According to DFT (r2SCAN), orthorhombic YRh<sub>5</sub>Sn<sub>2</sub> [Immm] has a bulk modulus under hydrostatic loading of 146 GPa.
At the r2SCAN+U level, triclinic Pb<sub>5</sub>Ti<sub>5</sub>O<sub>14</sub> [P1] shows a bulk modulus under hydrostatic loading of 24.8 GPa.
At the DFT (r2SCAN) level, orthorhombic YCuSnSe<sub>2</sub>S [Cmcm] shows a bulk modulus under hydrostatic loading of 58.8 GPa.
At the DFT (r2SCAN) level, rhombohedral Bi<sub>4</sub>F<sub>15</sub> [R-3c] shows a bulk modulus under hydrostatic loading of 53.8 GPa.
At the DFT (r2SCAN) level, orthorhombic CsWSbO<sub>6</sub> [Ima2] shows a bulk modulus under hydrostatic loading of 120 GPa.
At the r2SCAN+rVV10 level, tetragonal C<sub>12</sub>H<sub>8</sub>CdN<sub>2</sub>O<sub>4</sub>S [P-42<sub>1</sub>m] shows a bulk modulus under hydrostatic loading of 30.9 GPa.
At the DFT (r2SCAN) level, tetragonal MgNiPt<sub>4</sub>Ga<sub>2</sub> [P4/mmm] shows a bulk modulus under hydrostatic loading of 195 GPa.
At the r2SCAN+rVV10 level, YBi3Se6 [P21/m] shows a bulk modulus under hydrostatic loading of 39.5 GPa.
At the DFT (r2SCAN) level, triclinic CaLa<sub>3</sub>Ir [P-1] shows a bulk modulus under hydrostatic loading of 20.7 GPa.
According to DFT (r2SCAN), tetragonal MgHfRhIn [P4mm] has a bulk modulus under hydrostatic loading of 81.2 GPa.
At the DFT (r2SCAN) level, monoclinic Sr<sub>2</sub>ZrF<sub>8</sub> [C2/m] shows a bulk modulus under hydrostatic loading of 53.1 GPa.
At the DFT (r2SCAN) level, orthorhombic Ca<sub>2</sub>LaTaN<sub>4</sub> [Pmn2<sub>1</sub>] shows a bulk modulus under hydrostatic loading of 83.3 GPa.
At the DFT (r2SCAN) level, orthorhombic osmium disilicide [Cmce] shows a bulk modulus under hydrostatic loading of 219 GPa.
According to DFT (r2SCAN), orthorhombic Ba<sub>2</sub>Ni<sub>3</sub>N<sub>2</sub> [Aea2] has a bulk modulus under hydrostatic loading of 72.9 GPa.